Calculated properties

WC run on Al2Pd (Fm-3m), Li(Pd) defect, substituted fraction x = 1/8 finished: DOS near E_F (about ±0.4 eV) = 0.393 states/eV per atom